DFT results

With PET-OMat-S (machine-learned potential), we obtain for tetragonal Pb3 S1 Se1 Te1 (space group #107) a cell volume V of 376.3 Å³ and a number of formula units Z of 2.

Calculations on orthorhombic Co1 Fe1 Ni3 (space group #63) with MEAM (force field) yield a unit cell volume of 224.2 Å³ and a number of formula units Z of 4.

Calculations on ZnZrCSe (space group P3m1) with vdW-DF yield a cell volume V of 85.52 Å³ and a number of formula units Z of 1.

Calculations on cubic RuTe2 with DFT (r2SCAN) yield a cell volume of 267.2 Å³ and a number of atoms in the cell of 12.